First-principles data

| Crystal | Space group | Method | Result |
|---|---|---|---|
| α-hafnium | - | LDA | conventional cell volume 41.83 Å³; number of atoms in the cell 2; volume per atom 20.91 Å³ |
| dititanium carbide | Pnma | SevenNet-l3i5 (machine-learned potential) | conventional cell volume (12 atoms) 159.7 Å³; volume per atom 13.31 Å³ |
| CaPdBr5 (calcium palladium bromide) | C2/c | PBEsol | conventional cell volume (28 atoms) 819.0 Å³ |
| PdAuSn8 intermetallic | C222 | PET-MAD-S 1.6 (machine-learned potential) | conventional cell volume (Z = 2) 497.7 Å³ |
| Sn5STe4 | C2/m | PET-MAD-S 1.6 (machine-learned potential) | conventional cell volume 617.2 Å³; number of formula units Z 2 |
| AgInS2 | R3m | MACE-MPA-0 (machine-learned potential) | conventional cell volume (hexagonal axes) 307.0 Å³; number of atoms in the cell 12 |
| seleninyl bromide | Pmn2_1 | r2SCAN+D4 | conventional cell volume (Z = 2) 220.0 Å³ |
| ordered In0.6Al0.4P0.6As0.4 | Imm2 | HSE06 | conventional cell volume (20 atoms) 488.7 Å³ |
| La2PbI2 (lanthanum lead iodide) | C2/m | HSE06+D3 | conventional cell volume (10 atoms) 410.1 Å³ |
| La6Si2Sb | Immm | r2SCAN | conventional cell volume 1110 Å³; number of atoms in the cell 36 |
| terbium oxytelluride | I4/mmm | r2SCAN | conventional cell volume (Z = 2) 193.5 Å³ |
| B3SbAs2 | Imm2 | r2SCAN | conventional cell volume 181.3 Å³; number of formula units Z 2 |
| SnPbGe7Si | Cm | PET-OMAD-S (machine-learned potential) | conventional cell volume (20 atoms) 503.2 Å³; volume per atom 25.16 Å³ |
| 21R-zinc sulphide | - | PET-OMat-S (machine-learned potential) | conventional cell volume (hexagonal axes) 849.1 Å³; number of formula units Z 21 |
| CaRhCu | Pnma | r2SCAN | conventional cell volume (Z = 4) 217.6 Å³; volume per atom 18.13 Å³ |
| TaNbAg intermetallic | P4/nmm | r2SCAN+SOC | conventional cell volume 106.0 Å³; number of atoms in the cell 6 |
| FeCo3PtNi3 intermetallic | P-4m2 | PBEsol | conventional cell volume (Z = 1) 89.80 Å³ |
| Ni4SiP | Pnma | r2SCAN | conventional cell volume (Z = 4) 262.1 Å³ |
| ScAlN2 | P4/mmm | sX-LDA | conventional cell volume 38.79 Å³; number of formula units Z 1; volume per atom 9.698 Å³ |
| RbLaO2 (rubidium lanthanum oxide) | R-3m | r2SCAN | conventional cell volume (hexagonal axes, 12 atoms) 237.2 Å³ |
| PbSn2ZnSe3S | Cm | PBEsol | conventional cell volume 421.4 Å³; number of formula units Z 2; volume per atom 26.34 Å³ |
| germania | I4_1/amd | SevenNet-0 (machine-learned potential) | conventional cell volume 255.1 Å³; number of formula units Z 4 |
| NbIrSn | F-43m | WC | conventional cell volume 235.0 Å³; number of formula units Z 4 |
| rock-salt HgSe | Fm-3m | PBE | conventional cell volume (8 atoms) 194.6 Å³ |
| KRhTe2 (potassium rhodium telluride) | P-3m1 | MACE-MPA-0 (machine-learned potential) | conventional cell volume 117.3 Å³; number of formula units Z 1; volume per atom 29.31 Å³ |
| Ba2HgTeO6 | I4/m | r2SCAN+rVV10 | conventional cell volume (20 atoms) 300.0 Å³ |
| La3GaSn6 | Cmmm | r2SCAN | conventional cell volume (20 atoms) 564.6 Å³ |
| Sr3Mg2Zn4 intermetallic | C2/m | r2SCAN | conventional cell volume (18 atoms) 490.5 Å³ |
| LaAuZnGa2 intermetallic | I-4m2 | MACE-MPA-0 (machine-learned potential) | conventional cell volume (10 atoms) 206.9 Å³; volume per atom 20.69 Å³ |
| potassium tetrasilicate | I-4 | r2SCAN | conventional cell volume 2094 Å³; number of formula units Z 8 |
| U8AlSb8Te7 | I4mm | r2SCAN+rVV10 | conventional cell volume (48 atoms) 1389 Å³ |
| WHfSi2 | Imm2 | r2SCAN+D3(BJ)-ATM+SOC | conventional cell volume (Z = 2) 127.6 Å³; volume per atom 15.95 Å³ |